DFT results

compound & symmetry & theory & result \\
\hline
Ca2 O3 Sc1 & P3̄m1 & vdW-DF-cx & volume of the conventional unit cell 74.64 Å³; number of atoms in the cell 6 \\
SrPtSb-type BaPtAs & - & r²SCAN+rVV10 & unit cell volume (3 atoms) 76.95 Å³ \\
berndtite (tin disulfide) & P3̄m1 & MACE-MPA-0+D3(BJ) (machine-learned potential) & cell volume V (3 atoms) 66.59 Å³ \\
C₅H₆Cl₃GeN & P2₁/c & r²SCAN+rVV10 & volume of the unit cell (Z = 4) 883.2 Å³; volume per atom 13.80 Å³ \\